Simulation summary

* orthorhombic Co3 Fe3 Ga3 Hf1 Ti2 (Imm2): hybrid DFT (HSE06) volume of the unit cell 295.8 Å³, number of atoms in the cell 24
* monoclinic Nb1 S3 Sn1 (P21/c): DFT (r2SCAN) cell volume V (Z = 4) 460.6 Å³
* trigonal Ag3 Al6 Cu1 (P-3m1): DFT-PBEsol volume of the unit cell 156.6 Å³, number of formula units Z 1
* orthorhombic Fe1 O7 Sb1 Yb2 (Imma): r2SCAN+U unit cell volume 524.0 Å³, number of atoms in the cell 44
* rhombohedral ordered InTe0.5Se0.5 (R3m): MACE-MPA-0+D3(BJ) (machine-learned potential) unit-cell volume (hexagonal axes, 12 atoms) 391.4 Å³
* rhombohedral F6 Ni1 Sr1 (R-3m): r2SCAN+U unit cell volume (hexagonal axes) 289.7 Å³, number of atoms in the cell 24, volume per atom 12.07 Å³
* Mn3PtPdNi (Pmm2): PET-OMat-S (machine-learned potential) (remark: not the ground state) unit cell volume (6 atoms) 84.98 Å³
* trigonal C1 Ge1 (P3m1): DFT-PBEsol cell volume (Z = 3) 74.38 Å³, volume per atom 12.40 Å³
* stephanite (Ag5SbS4): PBE+D3 cell volume V (40 atoms) 800.8 Å³
* cubic CaGeO3 perovskite (Pm-3m): r2SCAN+D3(BJ) unit cell volume (Z = 1) 51.54 Å³
* tetragonal Au2 Br1 Cl1 (P4/mmm): DFT-PBEsol unit cell volume 79.73 Å³, number of formula units Z 1
* β1-Cu3Al (Fm-3m): DFT (r2SCAN) unit cell volume 193.4 Å³, number of formula units Z 4
* Sc3Cu4Si2 (P-62m): DFT (r2SCAN) unit cell volume 138.6 Å³, number of formula units Z 1
* orthorhombic As2 Ca1 La1 Rh2 (Imm2): DFT (r2SCAN) conventional cell volume 257.6 Å³, number of formula units Z 2
* orthorhombic Ag1 Al3 (Cmmm): DFT (r2SCAN) unit cell volume (8 atoms) 130.4 Å³
* Ru9Pt (P-6m2): DFT (r2SCAN) volume of the conventional unit cell 136.8 Å³, number of atoms in the cell 10